DFT results

## Cu6Mn9O20 in Cm
r2SCAN+U results
volume per atom: 10.5 A^3/atom